Computed values

| Formula | Symmetry | Theory | Result |
|---|---|---|---|
| Ni2GeSi | Pmc21 | DFT-r2SCAN | unit-cell volume 100.8 Å³; number of formula units Z 2 |
| VP2 | C2/m | DFT (LDA) | unit-cell volume (12 atoms) 156.1 Å³ |
| Pd4Cu3Sn2 | C2/m | HSEsol | unit cell volume (Z = 2) 263.2 Å³ |
| NbRhCo4 | F-43m | DFT-HSE06 | unit-cell volume (24 atoms) 308.6 Å³; volume per atom 12.86 Å³ |
| InTe | No. 8 | rVV10 | unit cell volume 296.5 Å³; number of formula units Z 4 |
| PbThV2O8 | I-4m2 | DFT-r2SCAN | cell volume V (Z = 2) 361.2 Å³ |
| LaWN3 | No. 160 | DFT-r2SCAN | volume of the conventional unit cell (hexagonal axes, 15 atoms) 195.6 Å³ |
| Li2RaGeSe4 | No. 121 | SOGGA | cell volume V 409.5 Å³; number of formula units Z 2 |